DFT (PBEsol) run on Mg2YSbO6 [R3] finished: electron effective mass = 0.43 m_e